formula, space group, system, theory, remark, result
Sc2InC, P63/mmc, -, r²SCAN, -, average interband ε₂ between 800 and 2500 nm 21
PtZn2Ge, #194, -, PET-OMat-S (machine-learned potential), -, frequency of the lowest Γ-point optical mode (negative values denote imaginary frequencies) 38.60 cm^-1
Rh3PdSi2, #26, -, r²SCAN, -, Rh 4d projected DOS at the Fermi level (states/eV per Rh atom) 0.76; Pd 4d projected DOS at the Fermi level (states/eV per Pd atom) 0.34; Si 3p projected DOS at the Fermi level (states/eV per Si atom) 0.24
PbMn2I6, #12, -, r2SCAN+U+rVV10, -, energy above the convex hull 15 meV atom⁻¹; crystallographic density Dx 5.36 g/cm³; spin-orbit-corrected formation energy per atom -0.753 eV/atom
B3 beryllium sulphide, -, uniaxial strain ε = +1% along [001], HSE06, -, calculated Eg (direct) 6.887 eV
non-crystalline InGaZnO₄, -, "C interstitial (Cᵢ), mean over sites", HSE06, this method failed its lab check; a learned potential made the glass; only 2 of 6 sites gave a value, (+2/+1) double donor level above the valence band 3.02 eV; (+2/+1) double donor level below the conduction band -0.42 eV; (+1/0) donor level above the valence band 2.30 eV; (+1/0) donor level below the conduction band 0.30 eV; (0/-1) acceptor level above the valence band 3.63 eV; (0/-1) acceptor level below the conduction band -0.89 eV
Pb3GeO5, #4, hole transport, r2SCAN with spin–orbit coupling, -, thermopower at room temperature for a doping level of 1e+18 cm⁻³ 587 uV/K; thermopower at room temperature for a doping level of 1e+19 cm⁻³ 390 uV/K; thermopower at room temperature for a doping level of 1e+20 cm⁻³ 206 uV/K; thermopower at room temperature for a doping level of 1e+21 cm⁻³ 72 uV/K
junction between AlAs and InxGa1−xP (x = 0.125) on a (001) GaAs substrate, -, -, HSE06 with spin–orbit coupling, -, conduction band offset Ec(In0.125Ga0.875P) − Ec(AlAs) 0.015 eV; valence band offset Ev(AlAs) − Ev(In0.125Ga0.875P) -0.240 eV; calculated band gap of AlAs 1.971 eV; calculated band gap of In0.125Ga0.875P 1.747 eV
Ba2SrIn2O6, #139, -, r²SCAN, -, energy above the convex hull 0.0 meV atom⁻¹; cohesive energy 4.97 eV/atom; crystallographic density Dx 6.26 g/cm³
Co3Ni2PdCu4, #123, -, r²SCAN, -, K0 191 GPa
TaW2B4, Immm, -, r²SCAN, -, enthalpy of formation -0.51 eV/atom
Na3Pr2HoSe6, C2/m, -, r2SCAN+rVV10 shifted to the HSE06 gap, 4f levels left out, calculated E_onset − Eg 0.77 eV; optical absorption edge at 10 μm⁻¹ (direct transitions only) 3.40 eV; direct absorption coefficient at 589 nm 0.00 per μm; ideal solar conversion efficiency of a 0.5 micron thick PV cell without phonon-assisted absorption 1.9 %
ZnIn2Te4, I-4, -, r2SCAN shifted to the HSE06 gap with spin–orbit coupling, -, calculated E_onset − Eg 0.00 eV; optical absorption edge at 10 μm⁻¹ (direct transitions only) 2.35 eV; direct absorption coefficient at 589 nm 5.1 per μm; ideal solar conversion efficiency of a 0.5 micron thick PV cell without phonon-assisted absorption 28.0 %
SiO2 (silicon dioxide), #20, n-type conduction, r2SCAN with spin–orbit coupling, -, maximum PF/τ at room temperature 3.1 ×10¹⁰ W/(m K² s); maximum PF/τ at 600 K 8.6 ×10¹⁰ W/(m K² s); maximum PF/τ at 900 K 16 ×10¹⁰ W/(m K² s)
Mg4Pt7Ge6, Im-3m, -, r²SCAN, -, volume-normalised absorption cross-section of a small spherical particle in water over 400–700 nm 13 μm²/μm³; volume-normalised absorption cross-section of a small spherical particle in water over 700–1350 nm 4.6 μm²/μm³
4H-SiC, P63mc, Ge on Si's site next to P on C's site, HSE06, shallow levels aren't counted, q (only stable state) 1 e